PdSe2I (space group Pmma) was studied in DFT (r2SCAN), where its unit cell volume (Z = 2) equals 202.0 Å³ and its volume per atom equals 25.25 Å³.
ZrS (space group P4/nmm, No. 129) was studied in HSE03, where its unit cell volume equals 70.79 Å³, its number of atoms in the cell equals 4 and its volume per atom equals 17.70 Å³.
ScAuSSe (space group R3m, No. 160) was studied in DFT-PBE, where its unit cell volume (hexagonal axes) equals 248.2 Å³, its number of atoms in the cell equals 12 and its volume per atom equals 20.68 Å³.
CsLaTe2 (space group P63/mmc) was studied in DFT-PBEsol, where its unit cell volume equals 332.7 Å³ and its number of atoms in the cell equals 8.
MoTiC (space group P3m1, No. 156) was studied in DFT-PBEsol, where its unit cell volume equals 36.88 Å³ and its number of formula units Z equals 1.
Within r²SCAN+rVV10, NpPb₂RbCl₈ (space group Pmmm, No. 47) is found to have a unit cell volume (Z = 1) of 344.5 Å³.
Within BLYP, ferruccite (NaBF4) (space group Cmcm) is found to have a unit cell volume of 313.2 Å³, a number of atoms in the cell of 24 and a volume per atom of 13.05 Å³.
Within DFT (r2SCAN), Li2CdGe (space group P4/nmm) is found to have a unit cell volume (8 atoms) of 132.7 Å³.
GeSi₅ (space group I4̄m2, No. 119) was studied in DFT (r2SCAN), where its unit cell volume equals 246.0 Å³ and its number of atoms in the cell equals 12.
ZrTaPt8 (space group Cmmm) was studied in DFT (LDA), where its unit cell volume (20 atoms) equals 307.1 Å³ and its volume per atom equals 15.36 Å³.
Within PET-OMat-S (machine-learned potential), AlHf₄N₃ (space group P6₃/mmc, No. 194) is found to have a unit cell volume of 220.1 Å³ and a number of formula units Z of 2.
InAsO₃ (space group R3m, No. 160) was studied in hybrid DFT (HSE06), where its unit cell volume (hexagonal axes, 15 atoms) equals 234.8 Å³ and its volume per atom equals 15.66 Å³.
AlCdCl₄ (space group P1̄, No. 2) was studied in r²SCAN+rVV10, where its unit cell volume equals 320.2 Å³ and its number of atoms in the cell equals 12.
Y₃CaO₂N₂ (space group P3m1, No. 156) was studied in DFT (r2SCAN), where its unit cell volume (8 atoms) equals 144.4 Å³.
Mo₃Si₄Ge₂ (space group C2, No. 5) was studied in DFT (r2SCAN), where its unit cell volume equals 249.9 Å³ and its number of formula units Z equals 2.
Within MACE-MPA-0 (machine-learned potential), Sn₂Ir (space group C2/m, No. 12) is found to have a unit cell volume of 248.8 Å³ and a number of formula units Z of 4.
Al₂Na₂Si₂Te₂Se₅S (space group P1, No. 1) was studied in r²SCAN+rVV10, where its unit cell volume equals 386.0 Å³ and its number of atoms in the cell equals 14.
Within DFT (LDA), AlNbN₂ (space group P3̄m1, No. 164) is found to have a unit cell volume of 74.80 Å³ and a number of formula units Z of 2.
Within DFT-PBEsol, AlYBN₃ (space group P3m1, No. 156) is found to have a unit cell volume (6 atoms) of 66.74 Å³.
Li₂RbCsS₂ (space group P4mm, No. 99) was studied in vdW-DF-cx, where its unit cell volume equals 147.4 Å³ and its number of formula units Z equals 1.
Within DFT (r2SCAN), pyrite-type MgTe₂ (space group Pa3̄, No. 205) is found to have a unit cell volume of 355.6 Å³ and a number of atoms in the cell of 12.
NdB₄ (space group P4/mbm, No. 127) was studied in hybrid DFT (HSE06), where its unit cell volume (20 atoms) equals 213.6 Å³.
Al₃Ru₂ (space group I4/mmm, No. 139) was studied in DFT (r2SCAN), where its unit cell volume equals 135.2 Å³ and its number of formula units Z equals 2.
Within r²SCAN+rVV10, CdGaAsS (space group R3m) is found to have a unit cell volume (hexagonal axes) of 283.4 Å³ and a number of formula units Z of 3.
RbNbO3 (space group P4mm) was studied in DFT (r2SCAN), where its unit cell volume equals 81.05 Å³ and its number of atoms in the cell equals 5.
NiMn (space group Pmmn) was studied in HISS, where its unit cell volume equals 40.64 Å³ and its number of formula units Z equals 2.
V4SnC2As (space group P-6m2) was studied in DFT (r2SCAN), where its unit cell volume (8 atoms) equals 101.1 Å³.
CdHgBeSe₃ (space group Imm2, No. 44) was studied in SevenNet-0 (machine-learned potential), where its unit cell volume equals 304.2 Å³ and its number of formula units Z equals 2.
Within DFT (LDA), Al₄AsP₃ (space group Pm3̄m, No. 221) is found to have a unit cell volume of 129.5 Å³ and a number of formula units Z of 1.
hcp Hf (space group P6₃/mmc, No. 194) was studied in RPBE, where its unit cell volume (2 atoms) equals 46.05 Å³.
Within SevenNet-0 (machine-learned potential), AlGaO₃ (space group Cm, No. 8) is found to have a unit cell volume of 205.6 Å³ and a number of atoms in the cell of 20.
AuPdTa (space group Imm2, No. 44) was studied in DFT (r2SCAN), where its unit cell volume (Z = 2) equals 97.56 Å³.